{"compound": "Mo2Ga2C", "space_group": "P6_3/mmc", "method": "PBEsol+DMFT", "electronic specific heat coefficient [mJ/(mol K²)]": 4.865}
{"compound": "ScTi2Co3", "space_group": "P4/mmm", "system": "(110) slab, 8.4 Å film", "method": "PBEsol+DMFT", "electronic specific heat coefficient [mJ/(mol K²)]": 14.910}
{"compound": "LiBaBi", "space_group": "P6_3/mmc", "method": "r2SCAN+rVV10", "vibrational entropy at 50 K [J/(mol K)]": 27.0, "vibrational entropy at 100 K [J/(mol K)]": 58.5, "vibrational entropy at 200 K [J/(mol K)]": 100.5, "vibrational entropy at 298 K [J/(mol K)]": 128.1, "vibrational entropy at 600 K [J/(mol K)]": 178.8, "vibrational entropy at 1000 K [J/(mol K)]": 216.6}
{"compound": "SrZnAl", "space_group": "Cmce", "method": "r2SCAN", "ΔE_hull [meV atom⁻¹]": 46, "cohesive energy (E_coh) [eV per atom]": 2.53, "DOS at the Fermi level [per eV per atom]": 0.64, "bare Sommerfeld coefficient [mJ/(mol K²)]": 4.53, "mass per unit volume [g/cm3]": 3.82}
{"compound": "Co3NiGa2", "space_group": "P-3m1", "method": "PBEsol+DMFT", "electronic specific heat coefficient [mJ/(mol K²)]": 48.126}
{"compound": "Hf3Ge", "space_group": "P4_2/n", "method": "r2SCAN", "heat capacity at constant volume (50 K) [J/(mol K)]": 40.4, "heat capacity at constant volume (100 K) [J/(mol K)]": 74.0, "heat capacity at constant volume (200 K) [J/(mol K)]": 92.0, "heat capacity at constant volume (298 K) [J/(mol K)]": 96.0, "heat capacity at constant volume (600 K) [J/(mol K)]": 98.8, "heat capacity at constant volume (1000 K) [J/(mol K)]": 99.6}
{"compound": "Fe3Co2Pt3", "space_group": "Immm", "method": "r2SCAN", "ΔE_hull [meV atom⁻¹]": 70, "cohesive energy (E_coh) [eV per atom]": 5.28, "DOS at the Fermi level [per eV per atom]": 0.66, "bare Sommerfeld coefficient [mJ/(mol K²)]": 12.48, "mass per unit volume [g/cm3]": 13.76, "formation energy with SOC [eV per atom]": -0.208}
{"compound": "Sc2FeAl4Ga2", "space_group": "I4/mmm", "method": "PBEsol+DMFT", "electronic specific heat coefficient [mJ/(mol K²)]": 13.284}
{"compound": "EuUTe4", "space_group": "Imm2", "method": "r2SCAN+rVV10", "ΔE_hull [meV atom⁻¹]": 23, "cohesive energy (E_coh) [eV per atom]": 4.25, "DOS at the Fermi level [per eV per atom]": 0.83, "bare Sommerfeld coefficient [mJ/(mol K²)]": 11.70, "mass per unit volume [g/cm3]": 7.89, "formation energy with SOC [eV per atom]": -1.185}
{"compound": "MgZrCuZn", "space_group": "F-43m", "method": "r2SCAN", "ΔE_hull [meV atom⁻¹]": 10, "cohesive energy (E_coh) [eV per atom]": 3.41, "DOS at the Fermi level [per eV per atom]": 0.39, "bare Sommerfeld coefficient [mJ/(mol K²)]": 3.72, "mass per unit volume [g/cm3]": 6.09}
{"compound": "Tc2Cl8F", "space_group": "C2/m", "method": "r2SCAN+rVV10", "ΔE_hull [meV atom⁻¹]": 51, "cohesive energy (E_coh) [eV per atom]": 3.31, "DOS at the Fermi level [per eV per atom]": 0.63, "bare Sommerfeld coefficient [mJ/(mol K²)]": 16.2, "mass per unit volume [g/cm3]": 2.95}
{"compound": "LaIrAl6", "space_group": "P4/mmm", "method": "r2SCAN", "lowest optical-branch frequency at the BZ center (negative for an imaginary mode) [cm⁻¹]": 75.30, "direction-averaged CLTE at 300 K [ppm/°C]": 8.806, "mode-averaged Grüneisen parameter at T = 300 K": 1.328, "C_p at 300 K [J/(mol K)]": 182.48, "S(298.15 K) [J/(mol K)]": 223.28}
{"compound": "NaSr2PuO6", "space_group": "P21/c", "method": "r2SCAN", "vibrational entropy at 50 K [J/(mol K)]": 22, "vibrational entropy at 100 K [J/(mol K)]": 71, "vibrational entropy at 200 K [J/(mol K)]": 167, "vibrational entropy at 298 K [J/(mol K)]": 244, "vibrational entropy at 600 K [J/(mol K)]": 400, "vibrational entropy at 1000 K [J/(mol K)]": 524}
{"compound": "Au2Ga", "space_group": "P2_1/m", "method": "r2SCAN", "ΔE_hull [meV atom⁻¹]": 3, "cohesive energy (E_coh) [eV per atom]": 3.38, "DOS at the Fermi level [per eV per atom]": 0.31, "bare Sommerfeld coefficient [mJ/(mol K²)]": 2.19, "mass per unit volume [g/cm3]": 13.99, "formation energy with SOC [eV per atom]": -0.163}
{"compound": "amorphous (La2O3)0.242(TiO2)0.46(SiO2)0.298", "method": "r2SCAN+rVV10", "remark": "a learned potential made the glass", "vibrational entropy at 300 K [k_B per atom]": 2.35, "zero-point energy [meV atom⁻¹]": 74.1}
{"compound": "NbW", "space_group": "Fd-3m", "system": "-2% uniaxial strain along [001]", "method": "PBEsol+DMFT", "electronic specific heat coefficient [mJ/(mol K²)]": 3.148}
{"compound": "NaInO2 (sodium indate)", "space_group": "R-3m", "method": "PET-OMAD-S (machine-learned potential)", "lowest optical-branch frequency at the BZ center (negative for an imaginary mode) [cm⁻¹]": 142.8, "direction-averaged CLTE at 300 K [ppm/°C]": 13.86, "in-plane (⊥ c) coefficient of linear thermal expansion at 300 K [ppm/°C]": 14.80, "CTE ∥ c at 300 K [ppm/°C]": 11.98, "mode-averaged Grüneisen parameter at T = 300 K": 1.327, "C_p at 300 K [J/(mol K)]": 85.68}
{"compound": "CaCuIn2", "space_group": "Cmcm", "method": "r2SCAN", "ΔE_hull [meV atom⁻¹]": 39, "cohesive energy (E_coh) [eV per atom]": 3.10, "DOS at the Fermi level [per eV per atom]": 0.28, "bare Sommerfeld coefficient [mJ/(mol K²)]": 2.64, "mass per unit volume [g/cm3]": 6.26}
{"compound": "In3Cr2Cl7", "space_group": "C2/m", "method": "r2SCAN+U+rVV10", "ΔE_hull [meV atom⁻¹]": 24, "DOS at the Fermi level [per eV per atom]": 0.07, "bare Sommerfeld coefficient [mJ/(mol K²)]": 2.0, "mass per unit volume [g/cm3]": 3.85}
{"compound": "CoW", "space_group": "Pm-3m", "system": "on the lattice of CoFe", "method": "PBEsol+DMFT", "electronic specific heat coefficient [mJ/(mol K²)]": 9.678}
{"compound": "SiC2N6H12F6 (guanidinium hexafluorosilicate)", "space_group": "C2/m", "method": "r2SCAN+rVV10", "heat capacity at constant volume (50 K) [J/(mol K)]": 62, "heat capacity at constant volume (100 K) [J/(mol K)]": 130, "heat capacity at constant volume (200 K) [J/(mol K)]": 235, "heat capacity at constant volume (298 K) [J/(mol K)]": 313, "heat capacity at constant volume (600 K) [J/(mol K)]": 448, "heat capacity at constant volume (1000 K) [J/(mol K)]": 532}
{"compound": "Sr5Ga2As", "space_group": "I4/mcm", "method": "r2SCAN", "ΔE_hull [meV atom⁻¹]": 53, "cohesive energy (E_coh) [eV per atom]": 2.82, "DOS at the Fermi level [per eV per atom]": 0.42, "bare Sommerfeld coefficient [mJ/(mol K²)]": 7.84, "mass per unit volume [g/cm3]": 4.09}
{"compound": "ordered LaIn0.5Ga0.5O3", "space_group": "P2_1/c", "method": "r2SCAN", "vibrational entropy at 50 K [J/(mol K)]": 8.0, "vibrational entropy at 100 K [J/(mol K)]": 30.0, "vibrational entropy at 200 K [J/(mol K)]": 76.5, "vibrational entropy at 298 K [J/(mol K)]": 114.0, "vibrational entropy at 600 K [J/(mol K)]": 192.0, "vibrational entropy at 1000 K [J/(mol K)]": 253.5}
{"compound": "ordered TiS0.5Se1.5", "space_group": "Pm", "system": "-1.5% uniaxial strain along [100]", "method": "PBEsol+DMFT", "electronic specific heat coefficient [mJ/(mol K²)]": 1.266}